Simulation summary

According to r2SCAN, Pt3Ga5Ge (C2/c) has a formation energy of -0.6 eV per atom.
According to r2SCAN, a film of Mo3Si on ZnTe (001) has an interface energy of 1.93 J/m².
According to HSE06, NpLi2SbTe4 (P2/m) has a theoretical band gap of 1.2 eV.
According to r2SCAN, RaBi2O6 (P-31m) has a lowest optical phonon at the zone centre (negative if imaginary) of 69.60 cm⁻¹, a mean electronic relative permittivity of 3.965 and a long-wavelength refractive index (mean over directions) of 1.991.
According to HSE06, AuLaTe2 (Pm) has a theoretical band gap of 0.5 eV.
According to r²SCAN+rVV10 with HSE06 band edges, an orthorhombic SrBi2Ta2O9 (100)/cubic SrO (100) junction has a valence offset (film less substrate) of -0.44 eV and a conduction offset (film less substrate) of -1.48 eV.
According to G₀W₀@r²SCAN, TaOI2 (C2/m) has a theoretical band gap by G0W0 of 1.81 eV.
According to MS-B86bl, W3ZrHf2N6 (P-62m) has a formation energy of -0.7 eV per atom.